First-principles data

In experiments on SZn (sphalerite, F-43m), the band gap is 3.6 eV (at Γ). rock salt SZn in Fm3̄m, cubic was studied in HSE06, where its calculated smallest direct gap equals 3.45 eV. Within PET-OMat-S+D3(BJ) (machine-learned potential), Zr3S2Se4 in R3 (+2% uniaxial strain along [0001], other dimensions held) is found to have a wavenumber of the lowest-lying optical phonon at the Brillouin zone centre (negative if imaginary) of 69.14 cm⁻¹. 1T-S₂Ti in P3̄m1, trigonal was studied in GFN1-xTB (tight binding) (remark: doubtful: it relaxed to a cell whose proportions differ from the given one's by over 8%), where its wavenumber of the lowest-lying optical phonon at the Brillouin zone centre (negative if imaginary) equals 226.7 cm⁻¹. Within r2SCAN+rVV10, HgSnS in P3m1 is found to have a linear pressure coefficient of E_g of -542 meV/GPa, a calculated band gap volume deformation potential of 10.1 eV, a calculated direct band gap deformation potential ∂E_g,dir/∂ln V of 5.30 eV and a K of 18.6 GPa. Within r2SCAN+U, NiO₉Se₃Sr₂ in P1̄, triclinic is found to have a vibrational contribution to the free energy at 50 K of 62 meV per atom, a vibrational contribution to the free energy at 100 K of 59 meV per atom, a vibrational contribution to the free energy at 200 K of 47 meV per atom, a vibrational contribution to the free energy at 298 K of 26 meV per atom, a vibrational contribution to the free energy at 600 K of -74 meV per atom and a vibrational contribution to the free energy at 1000 K of -263 meV per atom. Within r2SCAN+rVV10, fcc Pt (111)/cubic La (111), lattice match 3 is found to have a W_sep of 4.55 J/m^2, a shortest interatomic distance across the interface of 2.64 Å and a ΔΦ (Pt relative to La) of 2.45 eV. orthorhombic NiGe (001)/B2 TbMg (100) was studied in r2SCAN+rVV10, where its W_sep equals 3.57 J/m^2, its shortest interatomic distance across the interface equals 2.74 Å and its ΔΦ (NiGe relative to TbMg) equals 1.50 eV. Within r2SCAN, inverse spinel Ga₂MgO₄ in Imma, orthorhombic (300 K) is found to have a cutoff frequency for 50% of the phonon heat transport in 100 nm grains of 117 cm⁻¹ and a cutoff frequency for 90% of the phonon heat transport in 100 nm grains of 304 cm⁻¹. Within r2SCAN, EuPd₂Si₂ in I4/mmm, tetragonal is found to have an interband ε_2 at 3 eV of 6.4 and an interband ε_2 at 5 eV of 6.6. Within r2SCAN, Ge₂N₃Na in Cmc2₁, orthorhombic is found to have a maximum thickness-shear electromechanical coupling coefficient k² of 3.0 %, a largest thin-film piezoelectric coefficient e_31,f of 0.64 C/m2 and an energy-harvesting figure of merit FOM_max of 4.9 GPa. Within strained cells' stresses (r2SCAN+rVV10), BiGa₂KNaSb₇ in Pmn2₁, orthorhombic (temperature: 600, bands: hse06, carriers: electrons, doping: 19) is found to have a longitudinal elastic constant supplied to AMSET of 48 GPa. Li₂S₄SiZn in Pc, monoclinic (temperature: 300, mass of: Si, mass: 118.7) was studied in Boltzmann equation in r2SCAN, with Si's mass set to 118.7, where its Tr(κ_ph)/3 at T = 300 K from the phonon Boltzmann equation at the r2SCAN level, with one atomic species assigned a different mass equals 7.94 W/m-K, its lattice thermal conductivity along the most conductive direction at 300 K (BTE, r2SCAN, atomic mass of one element changed) equals 8.94 W/m-K, its r2SCAN BTE phonon thermal conductivity κ_ph in the direction of poorest heat conduction at 300 K, with one element assigned a different mass equals 7.09 W/m-K, its κ_L,max/κ_L,min at 300 K (r²SCAN, BTE, mass of one element modified) equals 1.26, its r2SCAN BTE isotope-pure κ_ph at T = 300 K, averaged over directions, with one element assigned a different mass equals 8.10 W/m-K and its mean phonon Γ/ω at 300 K (r2SCAN BTE, atomic mass of one species altered) equals 1.47 %.